First-principles data

threefold F in HfO2, 2 nm on 1.07 nm of SiO2 with a dipole of +0.4 V; HSE06 hybrid DFT; binding energy 0.000 eV